DFT results

r²SCAN run on CaAlSi2 (No. 62) finished: unit-cell volume (Z = 8) = 627.2 Å³, volume per atom = 19.60 Å³
r²SCAN run on Li6AsF3 (Cmcm) finished: unit-cell volume (Z = 4) = 428.8 Å³
rev-vdW-DF2 run on Hg4Sn3PbS4 (No. 156) finished: unit-cell volume = 341.3 Å³, number of atoms in the cell = 12
LDA run on AgSb3O6 (No. 10) finished: unit-cell volume (Z = 1) = 143.5 Å³, volume per atom = 14.35 Å³
GGA-PBEsol run on TiPdIn (No. 189) finished: unit-cell volume (Z = 3) = 152.3 Å³
GGA-PBEsol run on Li2Ga2S3Se (No. 5) finished: unit-cell volume = 327.7 Å³, number of formula units Z = 2
r2SCAN+rVV10 run on LaSBr (No. 14) finished: unit-cell volume (Z = 4) = 352.8 Å³
LDA run on Rb2CdZnBi2 (P-6m2) finished: unit-cell volume = 210.2 Å³, number of formula units Z = 1
SevenNet-l3i5 (machine-learned potential) run on Ti4C2TeSe (P-6m2) finished: unit-cell volume = 116.6 Å³, number of formula units Z = 1, volume per atom = 14.58 Å³
HSE run on Zr6N6TeS2 (No. 162) finished: unit-cell volume = 227.9 Å³, number of formula units Z = 1, volume per atom = 15.20 Å³
GGA-PBEsol run on In2AlAs2Sb (No. 8) finished: unit-cell volume = 338.2 Å³, number of formula units Z = 2
r²SCAN run on CaCu (No. 11) finished: unit-cell volume (20 atoms) = 471.4 Å³, volume per atom = 23.57 Å³